DFT results

Within DFT-r2SCAN, Y8Sn5Bi in I-4 is found to have an energy above the ground-state hull of 22 meV per atom, a cohesive energy of 4.58 eV per atom, a density of states at the Fermi energy of 0.65 per eV per atom, a bare electronic specific heat coefficient γ of 21.6 mJ/(mol K²), a ρ of 6.22 g/cm³ and a SOC-corrected formation energy of -0.893 eV per atom.
Al2V in Cmmm, no. 65 was studied in PBEsol+DMFT, where its Sommerfeld coefficient equals 7.869 mJ/(mol K²).
CoRhSb2 in Pnnm, no. 58 was studied in DFT-r2SCAN, where its energy above the ground-state hull equals 128 meV per atom, its cohesive energy equals 4.07 eV per atom, its density of states at the Fermi energy equals 0.51 per eV per atom, its bare electronic specific heat coefficient γ equals 4.76 mJ/(mol K²), its ρ equals 9.26 g/cm³ and its SOC-corrected formation energy equals -0.245 eV per atom.
AlMg4Sn in P4/mmm, no. 123 was studied in DFT-r2SCAN, where its energy above the ground-state hull equals 89 meV per atom, its cohesive energy equals 2.33 eV per atom, its density of states at the Fermi energy equals 0.33 per eV per atom, its bare electronic specific heat coefficient γ equals 4.68 mJ/(mol K²), its ρ equals 2.68 g/cm³ and its SOC-corrected formation energy equals -0.049 eV per atom.